DFT results

r²SCAN run on Al₂Co₂La₂C (C2/m) finished: DOS(EF) = 0.44 per eV per atom
r²SCAN run on NbGdO₄ (P2/c) finished: square root of the a-axis mean-square displacement of Gd at 298 K = 0.063 angstrom, rms displacement of Gd along the b axis at 298 K = 0.064 angstrom, 298 K rms displacement ⟨u_c²⟩^(1/2) of gadolinium atoms = 0.063 angstrom, square root of the a-axis mean-square displacement of Nb at 298 K = 0.059 angstrom, rms displacement of Nb along the b axis at 298 K = 0.063 angstrom, 298 K rms displacement ⟨u_c²⟩^(1/2) of niobium atoms = 0.056 angstrom
r²SCAN run on SnNi₂Ti₂ (P4/mbm) finished: product of resistivity and electron mean free path along the least favourable axis = 30.4 ×10⁻¹⁶ Ω m²
HSE06+SOC run on SnIn₂MgAs₄ (I-42m) finished: intrinsic a-axis thermopower at 600 K = -540 μV/K, intrinsic a-axis thermopower at 900 K = -347 μV/K, Seebeck coefficient along c at zero doping and T = 600 K = -522 μV/K, Seebeck coefficient along c at zero doping and T = 900 K = -332 μV/K
r²SCAN+U shifted to the HSE06 gap run on Ba3FeSbO7 (I4mm) finished: ordinary-ray index of refraction at a wavelength of 589 nm = 2.09, real part of the refractive index for E ∥ c at 589 nm = 2.08
r²SCAN run on Ir₂RuV (Ama2) finished: V 3d projected DOS at the Fermi level (states/eV per V atom) = 0.69, Ru 4d projected DOS at the Fermi level (states/eV per Ru atom) = 0.98, Ir 5d projected DOS at the Fermi level (states/eV per Ir atom) = 0.49
r²SCAN+rVV10 run on ReTlBr₆ (C2/c) finished: nearest-neighbour Re–Br distance = 2.47 angstrom, nearest-neighbour Tl–Br distance = 3.25 angstrom
rVV10 run on Bi₂Sb₂S₂Te₃Se (Cm) finished: arithmetic mean of the Voigt and Reuss shear moduli = 19.65 GPa, modulus of elasticity (Hill average) = 49.60 GPa, max. Γ phonon freq. (computed cell) = 215.0 cm⁻¹, formation energy referenced to the C2/m phases of BiSbSTe₂ and BiSbSSe₂ = 11.41 meV per atom, ν (Hill average) = 0.262
GGA-PBEsol run on SrSiTeO₆ (P-6c2) finished: stiffness matrix element C13 = 51.98 GPa, stiffness matrix element C33 = 144.3 GPa, stiffness matrix element C44 = 37.98 GPa, ν (Hill average) = 0.291, vL (polycrystal) = 6.261 km s⁻¹, transverse wave speed cT in a polycrystalline solid = 3.399 km s⁻¹
r²SCAN run on GaPdLu (Pnma) finished: stiffness matrix element C44 = 51.3 GPa, stiffness matrix element C55 = 16.8 GPa, stiffness matrix element C66 = 26.9 GPa
r²SCAN run on Ga₄Co (R-3m) finished: ε″ (interband, 3 eV) = 19, ε″ (interband, 5 eV) = 5.7
r²SCAN+rVV10 run on Cu₂SiTe₃(021) surface (Cc), Te-terminated, with Cu, Te and Si beneath, from the bulk band edges finished: E_vac − E_VBM = 4.41 eV